First-principles data

| formula | symmetry | method | electron density-of-states effective mass [m0] | 300 K effective density of conduction-band states NC [cm⁻³] | energy offset of the next same-spin conduction band [eV] | effective hole mass [m0] | hole DOS mass mdh [m0] | valence band effective density of states Nv at room temperature [cm⁻³] |
|---|---|---|---|---|---|---|---|---|
| rhombohedral Na3MnIn3Br8 | R-3m | r2SCAN+U+rVV10 | 0.60 | 1.2e+19 | 0.34 | 0.79 | 1.3 | 3.9e+19 |
| Ra3Fe2O8 | R-3m | r2SCAN+U | 6.2 | 3.9e+20 | 0.30 | 1.7 | 3.4 | 1.5e+20 |